First-principles data

crystal; symmetry; system; functional; remark; substitutional energy [eV]
InS6Ti3; R-3, No. 148; Ni_In, 1/4 substitution; r2SCAN+rVV10; -; 0.26
CoF6Sn; R-3, No. 148; Fe_Co, 1/4 substitution; r²SCAN; doubtful: the run may have ended in a false, metastable or unconverged electronic or spin state; -0.06
In2Al5P2As5; Cm; Pb substituting for In (next to 4 As), 1 in 6; GGA-PBEsol; -; 1.40
LaCuZnGa2; I-4m2; Li substituting for Cu, 1 in 5; HSE; -; 0.03
Ti3Se5; P-1; P substituting for Se (site 3 of 5), 1 in 20; BEEF-vdW; doubtful: it includes the strain energy of another functional's geometry; 0.80
Pt3V; Pm-3m, No. 221; Na_Pt, 1/24 substitution; PET-OMat-S (machine-learned potential); -; 1.84
Au8Ga3Sn2; C2/m, No. 12; Ge_Ga (8-fold site), 1/6 substitution; MS1; doubtful: it includes the strain energy of another functional's geometry; 0.50
Ga7InSe7Te; P3m1, No. 156; Cl_Se (site 3 of 7), 1/21 substitution; N12; doubtful: it includes the strain energy of another functional's geometry; 0.89
Ca2Ni3AlSi4; P-4m2; Hg substituting for Al, 1 in 4; r²SCAN; -; 1.25
tantalum dioxide (TaO2); I41/a, No. 88; Nb_Ta, 1/8 substitution; r2SCAN+rVV10; doubtful: it includes the strain energy of another functional's geometry; 0.06
AgCu2Pt9; P4/mmm, No. 123; In_Ag, 1/4 substitution; SOGGA; doubtful: it includes the strain energy of another functional's geometry; -1.49
Mg4STe3; Pmn21, No. 31; Sb_S, 1/4 substitution; GGA-PBEsol; -; 3.60
MgScNiCu; F-43m; Cd substituting for Sc, 1 in 8; HSE; -; 0.88
InNbO4; C2/m; Lu substituting for In, 1 in 6; r2SCAN+rVV10; doubtful: it includes the strain energy of another functional's geometry; -5.16
AlGaIn4Sb6; C2, No. 5; Si_In (site 2 of 4), 1/12 substitution; DFT-LDA; doubtful: it includes the strain energy of another functional's geometry; 0.88
magnesium indium selenide (MgIn2Se4); I-4, No. 82; Te_Se, 1/20 substitution; GGA-PBEsol; -; 0.55
Ti5Al2C3; R-3m; Mg substituting for Al, 1 in 8; HSE; -; 1.26
Al3Ca4Si; Pmm2, No. 25; As_Si, 1/4 substitution; DFT-LDA; doubtful: it includes the strain energy of another functional's geometry; -1.24
B2Ir3Lu; P6/mmm, No. 191; Sr_Lu, 1/6 substitution; r2SCAN-L; doubtful: it includes the strain energy of another functional's geometry; 1.22
AlGaO3; Cm, No. 8; Hg_Ga (site 2 of 3), 1/9 substitution; HSE; -; 5.81
B4Ca2NiRh4; Fmmm, No. 69; Co_Rh (site 1 of 2), 1/12 substitution; HSE; -; 1.58
As4Ba2Fe2OTi2; Fmmm, No. 69; S_As (next to 4 Ti), 1/12 substitution; PET-MAD-S 1.6 (machine-learned potential); -; -1.18
A15 AuTa3; Pm-3n, No. 223; Ru_Au, 1/8 substitution; HSE; -; -1.59
NbPV; P31m, No. 157; W_V, 1/9 substitution; HSE; -; 1.12